Computed values

1. In2AgNiPd [P3m1]: SevenNet-0 (machine-learned potential) unit-cell volume (Z = 1) 92.58 Å³, volume per atom 18.52 Å³
2. LiAg [R-3m]: PBE (remark: doubtful) conventional cell volume (hexagonal axes, Z = 3) 100.3 Å³, volume per atom 16.71 Å³
3. W2CoPt [Pmm2]: AM05 unit-cell volume (Z = 1) 55.90 Å³
4. ZnBeS2 [P-4m2]: PET-OMat-S (machine-learned potential) conventional cell volume 68.78 Å³, number of formula units Z 1
5. CoAgSr2N2 [Pmmm]: r²SCAN unit cell volume (Z = 1) 109.7 Å³
6. rhombohedral KNbO3 [R3m]: rSCAN unit-cell volume (hexagonal axes, Z = 3) 194.1 Å³
7. Rb2Al2PbSn [P4mm]: MACE-MPA-0 (machine-learned potential) volume of the conventional unit cell (Z = 1) 202.5 Å³
8. LuRhGe2 [Immm]: r²SCAN unit cell volume 582.7 Å³, number of formula units Z 8
9. AgCs3O [P63/mmc]: r²SCAN volume of the conventional unit cell 406.4 Å³, number of atoms in the cell 10
10. Hf2NbWC4 [C2/m]: PBEsol unit cell volume 181.0 Å³, number of formula units Z 2, volume per atom 11.31 Å³
11. Ga3Al2N5 [I-4m2]: PET-MAD-S 1.6 (machine-learned potential) unit cell volume 220.0 Å³, number of formula units Z 2, volume per atom 11.00 Å³
12. GaSc2N3 [I4/mmm]: r²SCAN volume of the conventional unit cell (12 atoms) 130.8 Å³, volume per atom 10.90 Å³
13. Ni3Sn [P63/mmc]: r²SCAN unit cell volume (8 atoms) 100.2 Å³
14. Tl2Po5 [C2/m]: r²SCAN+rVV10 volume of the conventional unit cell 521.4 Å³, number of formula units Z 2
15. MgNa2Se2 [Ibam]: PET-OMat-S+D3(BJ) (machine-learned potential) unit cell volume 488.2 Å³, number of atoms in the cell 20
16. Hg2Mg2STe3 [R3m]: r²SCAN unit cell volume (hexagonal axes, 24 atoms) 767.8 Å³